Computed values

Q: What does HSE06 give for Li2CuAsS4 [I-42m]?
A: The lowest optical phonon at the zone centre (negative if imaginary) is 87.98 cm⁻¹.

Task: estimate the r2SCAN result for GdGa [Cmcm].
Answer: quadrupole coupling size (Ga) 4.32 MHz and highest NQR line (Ga) 2.21 MHz

Task: estimate the HSE06 result for Ba2BiMnO6 [Fm-3m].
Answer: theoretical band gap 0.00 eV

Q: What does r2SCAN give for TiBeB [Imma]?
A: The density is 3.82 g/cm³, the energy above competing phases is 38 meV/atom, the cohesive energy is 5.54 eV/atom and the states at Fermi level is 0.31 per eV per atom.

Task: estimate the HSE06 result for ordered Sc0.25In0.25Al0.5N [C2/m].
Answer: electron effective mass 0.54 electron masses

Q: What does r2SCAN give for MgPtP [Pmc21]?
A: The unscreened plasma energy of free electrons is 2.57 eV, the least unscreened plasma energy over polarisations is 1.61 eV, the lowest plasmon is 17.06 eV, the sunlight absorbed by an opaque piece is 57 %, the daylight through a 10 nm film is 23 % and the width of hyperbolic range is 0.69 eV.

Task: estimate the r²SCAN with spin–orbit coupling result for holes in RbAuI3 [C2/m] (remark: The undoped crystal's own electrons and holes change the coefficient by 10 μV/K or more up to 10¹⁹ per cm³ at 600 K and up to 10²⁰ at 900 K, and the second set's often at heavier doping and lower temperature too. Those values, of which some even have their sign reversed, hang on the gap, and on giving electrons and holes the same relaxation time. r2SCAN usually makes a gap too narrow. HSE06 gives these bands a gap of 0.79 eV).
Answer: Seebeck coefficient at 900 K (doping 1e+18 per cm³) -182 μV/K, Seebeck coefficient at 900 K (doping 1e+19 per cm³) 3 μV/K, Seebeck coefficient at 900 K (doping 1e+20 per cm³) 267 μV/K and Seebeck coefficient at 900 K (doping 1e+21 per cm³) 99 μV/K

Task: estimate the r²SCAN+rVV10 result for Fm-3m La(100) on Cmcm HfGe2(010).
Answer: work of separation 3.00 J/m², shortest distance across 3.11 Å and contact potential -2.43 eV

Task: estimate the r²SCAN shifted to the HSE06 gap result for Li3Tm2ScSe6 [C2/m] (remark: 4f levels left out).
Answer: theoretical onset above band gap 0.88 eV, onset of direct absorption at 10 per μm 3.34 eV, direct absorption at 589 nm 0.00 per μm and efficiency of an ideal solar cell 0.5 μm thick by direct absorption 2.1 %

Q: What does r2SCAN give for ScRh2Si [Cmcm]?
A: The field gradient Vzz (Sc) is -1.61 ×10²¹ V/m², the field gradient's asymmetry (Sc) is 0.27, the quadrupole coupling size (Sc) is 8.58 MHz, the highest NQR line (Sc) is 1.83 MHz, the field gradient Vzz (Rh) is 5.49 ×10²¹ V/m² and the field gradient's asymmetry (Rh) is 0.60.

Task: estimate the r²SCAN+U result for O3-type KCrO2.
Answer: mean phonon frequency (K) 179 cm-1, mean phonon frequency (Cr) 305 cm-1 and mean phonon frequency (O) 443 cm-1

Q: What does HSE06 give for the bismuth self-interstitial (Bi(i)) in Bi3Al5O12 [Ia-3d]?
A: The transition level above valence band (-1/-3) is 3.04 eV and the transition level below conduction band (-1/-3) is 1.33 eV.